Computed values

Compound & Space group & System & Theory & Work function Φ [eV] \\
\hline
ScHfAg & Pnma & (100) surface, 9.5 Å film & GGA-PBEsol & 3.49 \\